DFT results

| compound | space group | case | theory | average volume per atom [Å3/atom] |
|---|---|---|---|---|
| Cd0.75Zn0.25SnAs2 | I-42d | random alloy | r2SCAN+rVV10 | 27.2 |